When Ca$_{2}$Ni$_{2}$Ga$_{3}$ (C2/m) is calculated with DFT-r2SCAN, the shear modulus is 42.6 GPa, the modulus of elasticity is 108 GPa, the Poisson's ratio is 0.26, the theoretical density is 5.30 g/cm3, the bulk modulus (K) is 72.2 GPa and the universal anisotropy index A^U is 1.1.
When Sr2Mg2P3 (C2/m) is calculated with DFT-r2SCAN, the shear modulus is 39.5 GPa, the modulus of elasticity is 95.5 GPa, the Poisson's ratio is 0.21, the theoretical density is 3.12 g/cm3, the bulk modulus (K) is 54.7 GPa and the universal anisotropy index A^U is 0.09.